A Mo-on-Lu antisite (Mo_Lu) in orthorhombic lutetium molybdate (at the allowed chemical potentials that minimize its formation energy) was studied in r2SCAN with HSE06 band edges, where its charge-state +2 formation energy (EF at the VB maximum) equals -4.94 eV, its charge-state +1 formation energy (EF at the VB maximum) equals -2.52 eV and its charge-state 0 formation energy (EF at the VB maximum) equals 0.70 eV.